First-principles data

Compound	Space group	Case	Theory	Remark	Result	experiment
CaEr2S4	Pnma, orthorhombic	-	r2SCAN	-	Frohlich constant for electrons 1.51; E_b (electron polaron) 60 meV; electron polaron effective mass 0.64 m₀; Fröhlich electron-phonon coupling parameter for holes 2.08; polaron binding energy E_p (holes) 84 meV	-
NaB13C2	Imma, orthorhombic	-	r2SCAN	-	calculated smallest valence-to-conduction band separation at the same k-point 3.14 eV	-
WMoS2Se2	C2/m, monoclinic	freestanding sheet, 3 ML	HSE06+D3	-	cleavage energy 0.3 J/m2	-
CaF2	Fm-3m, cubic	La at the Ca position adjacent to La at the Ca position	HSE06	-	binding energy (positive = bound) for (La_Ca–La_Ca)^{2+} formed from La_Ca^{1+} + La_Ca^{1+} -0.56 eV; binding energy (positive = bound) for (La_Ca–La_Ca)^{1+} formed from La_Ca^{0} + La_Ca^{1+} 0.40 eV; binding energy (positive = bound) for (La_Ca–La_Ca)^{0} formed from La_Ca^{0} + La_Ca^{0} 1.02 eV	-
YTe2S	Cmcm, orthorhombic	-	r2SCAN+rVV10	-	density 5.84 g/cm³; signed distance to the hull of all other phases (positive above) 85 meV atom⁻¹; cohesive energy E_c 4.39 eV/atom; N(E_F) 0.15 per eV per atom	-
rock-salt CeN	-	at 600 kelvin	r2SCAN	-	cubic anharmonic force as a percentage of the harmonic force at classical thermal displacements 19; Γ_4ph as a percentage of Γ_total for heat-carrying phonons 10; off-diagonal contribution to lattice thermal conductivity in percent 2	-
Ga2SbTe3Se	Cm, monoclinic	-	HSE06	-	atomic volume 31 Å3/atom	-
CaGeS2	Pmn21, orthorhombic	-	r2SCAN	-	energy above the ground-state hull 121 meV atom⁻¹; cohesive energy E_c 4.25 eV/atom; density 3.32 g/cm³	-
CaAgBi2	P4/nmm	-	r2SCAN+rVV10	-	modulus of elasticity in shear 18.0 GPa; modulus of elasticity in tension 48.1 GPa; Poisson ratio 0.34; density 8.80 g/cm³; inverse volume compressibility 48.5 GPa; universal anisotropy index (5G_V/G_R + K_V/K_R − 6) 0.35	-
alpha-quartz SiO2	P3221, trigonal	N interstitial defect, under the most favorable growth conditions for the defect	r2SCAN with HSE06 band edges	further charges may be stable	defect formation energy E^f for a mid-gap Fermi level 5.54 eV	-
FrK2I3	P-3m1, trigonal	-	r2SCAN shifted to the HSE06 gap with spin–orbit coupling	-	refractive index extrapolated to infinite wavelength 1.73; high-frequency dielectric constant 3.01; refractive index at 589 nm 1.77; long-wavelength refractive-index anisotropy 0.009; birefringence Δn at 589 nm 0.012; Abbe number (ν_d) 26	-
fcc Sm	-	(100) surface, Sm-terminated, with Sm beneath	r2SCAN	-	work function φ 2.6 eV	Sm (rhombohedral, R-3m): work function = 2.7 eV